Computed values

r2SCAN+rVV10 predicts that AgInSiSe4 in I-4 (at 300 K) has an intragrain lattice thermal conductivity along a for a grain size of 100 nm of 0.90 W m⁻¹ K⁻¹, a b-axis κ_ph within one 100 nm crystallite of 0.90 W m⁻¹ K⁻¹ and a c-axis lattice thermal conductivity of a single 100 nm grain of 1.0 W m⁻¹ K⁻¹.

DFT (r2SCAN) gives monoclinic KLa2NbO6 in No. 12 (at 600 K) an intragrain lattice thermal conductivity along a for a grain size of 100 nm of 2.0 W m⁻¹ K⁻¹, a b-axis κ_ph within one 100 nm crystallite of 2.2 W m⁻¹ K⁻¹ and a c-axis lattice thermal conductivity of a single 100 nm grain of 1.6 W m⁻¹ K⁻¹.

DFT (r2SCAN) gives tetragonal YbBi2O4Br in No. 123 (at 300 K) an intragrain lattice thermal conductivity along a for a grain size of 100 nm of 7.1 W m⁻¹ K⁻¹, a b-axis κ_ph within one 100 nm crystallite of 7.1 W m⁻¹ K⁻¹ and a c-axis lattice thermal conductivity of a single 100 nm grain of 0.89 W m⁻¹ K⁻¹.

r2SCAN+U gives TaVO4 in I41md (at 600 K) an intragrain lattice thermal conductivity along a for a grain size of 100 nm of 4.1 W m⁻¹ K⁻¹, a b-axis κ_ph within one 100 nm crystallite of 4.1 W m⁻¹ K⁻¹ and a c-axis lattice thermal conductivity of a single 100 nm grain of 3.9 W m⁻¹ K⁻¹.

r2SCAN+rVV10 gives trigonal MnS2 (manganese disulfide) in No. 164 (at 300 K) an intragrain lattice thermal conductivity along a for a grain size of 100 nm of 32 W m⁻¹ K⁻¹, a b-axis κ_ph within one 100 nm crystallite of 32 W m⁻¹ K⁻¹ and a c-axis lattice thermal conductivity of a single 100 nm grain of 1.8 W m⁻¹ K⁻¹.

DFT (r2SCAN) gives Zr2FePtSb2 in I-42d (at 300 K) an intragrain lattice thermal conductivity along a for a grain size of 100 nm of 5.8 W m⁻¹ K⁻¹, a b-axis κ_ph within one 100 nm crystallite of 5.8 W m⁻¹ K⁻¹ and a c-axis lattice thermal conductivity of a single 100 nm grain of 5.6 W m⁻¹ K⁻¹.

DFT (r2SCAN) predicts that Hf5Si4 in P41212 (at 600 K) (remark: metallic, and in good metals electrons carry most of the heat; the lattice part leaves out scattering by electrons, so may be too high) has an intragrain lattice thermal conductivity along a for a grain size of 100 nm of 2.8 W m⁻¹ K⁻¹, a b-axis κ_ph within one 100 nm crystallite of 2.8 W m⁻¹ K⁻¹ and a c-axis lattice thermal conductivity of a single 100 nm grain of 2.4 W m⁻¹ K⁻¹.

DFT (r2SCAN) gives monoclinic Sr2GeAsN in No. 11 (at 600 K) an intragrain lattice thermal conductivity along a for a grain size of 100 nm of 1.0 W m⁻¹ K⁻¹, a b-axis κ_ph within one 100 nm crystallite of 1.4 W m⁻¹ K⁻¹ and a c-axis lattice thermal conductivity of a single 100 nm grain of 0.94 W m⁻¹ K⁻¹.

DFT (r2SCAN) predicts that PdF4 in Fdd2 (at 600 K) has an intragrain lattice thermal conductivity along a for a grain size of 100 nm of 1.6 W m⁻¹ K⁻¹, a b-axis κ_ph within one 100 nm crystallite of 2.1 W m⁻¹ K⁻¹ and a c-axis lattice thermal conductivity of a single 100 nm grain of 1.1 W m⁻¹ K⁻¹.

DFT (r2SCAN) gives CaTi(BO3)2 in R-3 (at 300 K) an intragrain lattice thermal conductivity along a for a grain size of 100 nm of 7.7 W m⁻¹ K⁻¹, a b-axis κ_ph within one 100 nm crystallite of 7.7 W m⁻¹ K⁻¹ and a c-axis lattice thermal conductivity of a single 100 nm grain of 4.2 W m⁻¹ K⁻¹.

DFT (r2SCAN) predicts that hexagonal Ca3C3Se in No. 187 (at 300 K) has an intragrain lattice thermal conductivity along a for a grain size of 100 nm of 1.8 W m⁻¹ K⁻¹, a b-axis κ_ph within one 100 nm crystallite of 1.8 W m⁻¹ K⁻¹ and a c-axis lattice thermal conductivity of a single 100 nm grain of 1.7 W m⁻¹ K⁻¹.

r2SCAN+rVV10 gives orthorhombic Sr2SnS4 in No. 40 (at 300 K) an intragrain lattice thermal conductivity along a for a grain size of 100 nm of 0.59 W m⁻¹ K⁻¹, a b-axis κ_ph within one 100 nm crystallite of 0.53 W m⁻¹ K⁻¹ and a c-axis lattice thermal conductivity of a single 100 nm grain of 0.68 W m⁻¹ K⁻¹.

DFT (r2SCAN) predicts that trigonal Sr3TiGe2O9 in No. 164 (at 300 K) has an intragrain lattice thermal conductivity along a for a grain size of 100 nm of 6.7 W m⁻¹ K⁻¹, a b-axis κ_ph within one 100 nm crystallite of 6.7 W m⁻¹ K⁻¹ and a c-axis lattice thermal conductivity of a single 100 nm grain of 6.2 W m⁻¹ K⁻¹.

DFT (r2SCAN) predicts that Sr2NbWN5 in Cmc21 (at 300 K) has an intragrain lattice thermal conductivity along a for a grain size of 100 nm of 6.8 W m⁻¹ K⁻¹, a b-axis κ_ph within one 100 nm crystallite of 1.5 W m⁻¹ K⁻¹ and a c-axis lattice thermal conductivity of a single 100 nm grain of 1.8 W m⁻¹ K⁻¹.

r2SCAN+U predicts that orthorhombic Sr4CoTaO8 in No. 65 (at 300 K) has an intragrain lattice thermal conductivity along a for a grain size of 100 nm of 4.8 W m⁻¹ K⁻¹, a b-axis κ_ph within one 100 nm crystallite of 3.5 W m⁻¹ K⁻¹ and a c-axis lattice thermal conductivity of a single 100 nm grain of 4.6 W m⁻¹ K⁻¹.

r2SCAN+rVV10 predicts that orthorhombic SrSnOTe in No. 62 (at 600 K) has an intragrain lattice thermal conductivity along a for a grain size of 100 nm of 0.49 W m⁻¹ K⁻¹, a b-axis κ_ph within one 100 nm crystallite of 0.82 W m⁻¹ K⁻¹ and a c-axis lattice thermal conductivity of a single 100 nm grain of 0.56 W m⁻¹ K⁻¹.